## hexagonal CaMgAu4 (P6/mmm)
DFT-r2SCAN results
Ca 3d projected DOS at the Fermi level (states/eV per Ca atom): 0.34
Au 5d projected DOS at the Fermi level (states/eV per Au atom): 0.058

## monoclinic Li2CrS3 (C2/c)
DFT-r2SCAN results
Cr 3d projected DOS at the Fermi level (states/eV per Cr atom): 0.43
S 3p projected DOS at the Fermi level (states/eV per S atom): 0.32

## orthorhombic Er3Ir3Ga8 (Immm)
DFT-r2SCAN results
Er 5d projected DOS at the Fermi level (states/eV per Er atom): 0.53
Ir 5d projected DOS at the Fermi level (states/eV per Ir atom): 0.48
Ga 4s projected DOS at the Fermi level (states/eV per Ga atom): 0.030
Ga 4p projected DOS at the Fermi level (states/eV per Ga atom): 0.29

## hexagonal Zr5AgSn3 (P63/mcm)
DFT-r2SCAN results
Zr 4d projected DOS at the Fermi level (states/eV per Zr atom): 1.05
Ag 4d projected DOS at the Fermi level (states/eV per Ag atom): 0.041
Sn 5s projected DOS at the Fermi level (states/eV per Sn atom): 0.016
Sn 5p projected DOS at the Fermi level (states/eV per Sn atom): 0.11

## Zr4RhC2 (Cmcm)
DFT-r2SCAN results
Zr 4d projected DOS at the Fermi level (states/eV per Zr atom): 0.48
Rh 4d projected DOS at the Fermi level (states/eV per Rh atom): 0.23
C 2p projected DOS at the Fermi level (states/eV per C atom): 0.090

## YZrS (P4/nmm)
DFT-r2SCAN results
Y 4d projected DOS at the Fermi level (states/eV per Y atom): 0.42
Zr 4d projected DOS at the Fermi level (states/eV per Zr atom): 0.72
S 3p projected DOS at the Fermi level (states/eV per S atom): 0.037

## monoclinic Zr5NbN6 (C2/m)
DFT-r2SCAN results
Zr 4d projected DOS at the Fermi level (states/eV per Zr atom): 0.47
Nb 4d projected DOS at the Fermi level (states/eV per Nb atom): 0.74
N 2p projected DOS at the Fermi level (states/eV per N atom): 0.11

## orthorhombic MgFe2B6 (Immm)
DFT-r2SCAN results
Fe 3d projected DOS at the Fermi level (states/eV per Fe atom): 0.31
B 2p projected DOS at the Fermi level (states/eV per B atom): 0.074

## hexagonal CoGa2Al6 (P-62m)
DFT-r2SCAN results
Co 3d projected DOS at the Fermi level (states/eV per Co atom): 0.38
Ga 4s projected DOS at the Fermi level (states/eV per Ga atom): 0.020
Ga 4p projected DOS at the Fermi level (states/eV per Ga atom): 0.21
Al 3p projected DOS at the Fermi level (states/eV per Al atom): 0.17

## rhombohedral LaThN2 (R-3m)
DFT-r2SCAN results
La 5d projected DOS at the Fermi level (states/eV per La atom): 0.66
La 4f projected DOS at the Fermi level (states/eV per La atom): 0.076
Th 6d projected DOS at the Fermi level (states/eV per Th atom): 0.29
Th 5f projected DOS at the Fermi level (states/eV per Th atom): 0.18
N 2p projected DOS at the Fermi level (states/eV per N atom): 0.052

## Mn2CoSi (I4/mmm)
DFT-r2SCAN results
Mn 3d projected DOS at the Fermi level (states/eV per Mn atom): 0.44
Co 3d projected DOS at the Fermi level (states/eV per Co atom): 0.12
Si 3p projected DOS at the Fermi level (states/eV per Si atom): 0.12

## La3Pd2CuAl3 (P-62m)
DFT-r2SCAN results
La 5d projected DOS at the Fermi level (states/eV per La atom): 0.66
La 4f projected DOS at the Fermi level (states/eV per La atom): 0.10
Pd 4d projected DOS at the Fermi level (states/eV per Pd atom): 0.15
Cu 3d projected DOS at the Fermi level (states/eV per Cu atom): 0.10
Al 3p projected DOS at the Fermi level (states/eV per Al atom): 0.52